DFT results

Within r2SCAN + spin-orbit coupling, Fe6Rh5Pt [P2/m] is found to have a spin magnetisation of 1.83 T.

Within DFT (r2SCAN), tau-boride Co<sub>21</sub>Al<sub>2</sub>B<sub>6</sub> is found to have a largest local moment of 2.12 Bohr magnetons, a magnetization of 1.08 T, a magnitude of the spin polarisation P at the Fermi energy of 56 % and a min(E<sub>non</sub>-FM) − E<sub>FM</sub> of 26 meV per magnetic atom.

An arsenic substitutional on titanium in amorphous Sr<sub>20</sub>Ti<sub>20</sub>O<sub>60</sub> (average over sites) was studied in DFT (r2SCAN) (remark: the same calculation in HSE06 failed its lab check; a learned potential made the glass), where its trap level E<sub>t</sub> − E<sub>v</sub> (+1/0) equals 2.91 eV, its acceptor ionization energy (0/-1) equals 1.46 eV and its trap level E<sub>t</sub> − E<sub>v</sub> (+1/-1) equals 2.19 eV.

Within r2SCAN+U, monoclinic Ac<sub>2</sub>CdMnO<sub>6</sub> [C2/m, monoclinic] is found to have a density-of-states mass of conduction electrons of 1.0 m_0, an effective conduction band density of states (300 K) of 2.5e+19 per cm³, an energy difference from the first conduction band to the next with the same spin of 0.66 eV, a hole effective mass of 2.0 m_0, a DOS effective mass m*<sub>DOS</sub> (holes) of 4.7 m_0 and an effective density of states for holes at T = 300 K of 2.6e+20 per cm³.

Within r2SCAN+rVV10, the P6<sub>3</sub>/mmc boron nitride (0001)/I4/mmm Ba<sub>3</sub>In<sub>2</sub>O<sub>6</sub> (001) interface is found to have a work per unit area to separate the interface into two free surfaces of 0.41 J m⁻², a shortest distance across the interface of 2.82 Å and a dipole potential step across the interface of -0.03 eV.

orthorhombic ZrTi<sub>2</sub>Si [Cmcm, orthorhombic] was studied in DFT (r2SCAN), where its product of resistivity and electron mean free path along the least favourable axis equals 31.4 ×10⁻¹⁶ Ω m².

Tl5AuCl4 [I4/m] was studied in r2SCAN+rVV10 shifted to the HSE06 gap, where its ε<sub>∞</sub> equals 9.58, its long-wavelength Δn equals 1.165, its birefringence (λ = 589 nm) equals 2.373, its energy at which direct absorption first reaches 1 per micrometre equals 0.97 eV, its calculated absorption threshold measured from the band-gap energy equals 0.08 eV and its energy at which direct absorption first reaches 10 per micrometre equals 1.03 eV.

Within r2SCAN+U, by a search for non-collinear orders, Cu4Fe2O5 [Pc] is found to have a net magnetic moment (non-collinear calculation) of 0.00 μB per formula unit.

Within DFT (r2SCAN), a dilute O solute on B's site in AlB2-type TiB2 [P6/mmm] (remark: with a chemical potential of -1.55 eV for the replaced atom) is found to have a solution energy referenced to the solute's elemental chemical potential of 1.99 eV.

The (40-1) surface of monoclinic NiTi<sub>2</sub>S<sub>4</sub> [C2/m, monoclinic] (S termination above Ti) was studied in DFT (r2SCAN), where its site-projected magnetic moment of the outermost Ti atoms equals 0.14 Bohr magnetons and its site-projected magnetic moment of the outermost Ni atoms equals 0.71 Bohr magnetons.

Within hybrid DFT (HSE06), triclinic CuC<sub>6</sub>O<sub>6</sub>S<sub>2</sub>F<sub>4</sub>·6H<sub>2</sub>O [P-1, triclinic] is found to have a highest Cu on-site moment magnitude within atom-centered spheres of 0.81 Bohr magnetons.

Within DFT (PBEsol), rhombohedral Sc<sub>4</sub>Au<sub>3</sub>In [R-3m, rhombohedral] is found to have a min. optical phonon freq. at Γ (imag. as negative) of 24.53 cm⁻¹.

silver (111) on an antifluorite-type sodium oxide (110) substrate was studied in r2SCAN+rVV10 with HSE06 band edges, where its n-SBH equals 1.31 eV.

β-zinc tetraborate was studied in DFT (r2SCAN), where its Frohlich constant for electrons equals 1.90, its electron polaron stabilization energy equals 207 meV, its conduction-band polaron mass equals 0.98 m_0, its hole–LO-phonon Fröhlich coupling α<sub>h</sub> equals 2.87, its hole-polaron binding energy E<sub>b</sub> equals 316 meV and its polaron-renormalised hole mass equals 2.8 m_0.

The (100) surface of tetragonal Fr<sub>2</sub>SnI<sub>4</sub> [I4/mmm, tetragonal] (9.2 Å slab) was studied in MS0, where its conduction band minimum below the vacuum level equals 3.4 eV.

Within DFT (r2SCAN), tetragonal PrYCr<sub>4</sub>Si<sub>4</sub> [P4/mmm, tetragonal] is found to have a mass per unit volume of 5.19 g/cm^3 and a DOS(E<sub>F</sub>) of 0.427 per eV per atom.